Compound, Method, Average electron effective mass [m0]
glaserite-type Cs₁.₅Na₀.₅MoO₄, r2SCAN, 7.00